{"compound": "barium manganese palladium oxide Ba2MnPdO6", "space_group": "R-3m", "method": "r²SCAN+U and HSE06", "remark": "has imaginary modes", "electronic part of the relative permittivity (ε_el)": 6.76, "RI": 2.60, "birefringence": 0.284, "reflectivity below the band gap": 0.197, "electronic polarizability [Å³ per formula unit]": 21.0, "highest polar LO phonon frequency [cm⁻¹]": 678}